First-principles data

DFT (r2SCAN) gives ScGe in I41/amd, tetragonal a shear modulus of 54.1 GPa, a Young's modulus of 137 GPa, a Poisson ratio of 0.26, a density of 5.12 g/cm³, a hydrostatic bulk modulus of 95.6 GPa and a universal anisotropy index of 1.4.

DSH gives TiIrBi in F-43m, cubic a calculated band gap of 1.00 eV.

r²SCAN shifted to the HSE06 gap predicts that KLiGeO3 in Cmcm, orthorhombic has a refractive index at 589 nm (along a) of 1.71, a refractive index at 589 nm (along b) of 1.71 and a refractive index at 589 nm (along c) of 1.76.

DFT (r2SCAN) gives alpha-BaZn2As2 in Pnma, orthorhombic a Frohlich mass (hole) of 0.37 m_e and a Frohlich mass (electron) of 0.41 m_e.

DFT (r2SCAN) predicts that Hf5Al2C3 in R-3m, rhombohedral has a vibrational free energy (50 K) of 54 meV/atom, a vibrational free energy (100 K) of 52 meV/atom, a vibrational free energy (200 K) of 39 meV/atom, a vibrational free energy (298 K) of 17 meV/atom, a vibrational free energy (600 K) of -88 meV/atom and a vibrational free energy (1000 K) of -283 meV/atom.

DFT (r2SCAN) gives SrNiPt2Ga4 in R-3m, rhombohedral (remark: metallic, and in good metals electrons carry most of the heat) a bulk over shear modulus of 2.75, a longitudinal sound speed of 3.71 km/s, a transverse sound speed of 1.84 km/s, a mean sound speed of 2.06 km/s, a Debye temperature of 234 K and a minimum lattice thermal conductivity of 0.60 W/(m K).

r²SCAN+rVV10 predicts that Ag5PTe2Se4 in Amm2, orthorhombic has a formation energy of -0.07 eV per atom.

r²SCAN+U gives CaMn2F6 in Ccce, orthorhombic a volume of 12.5 Å³ per atom.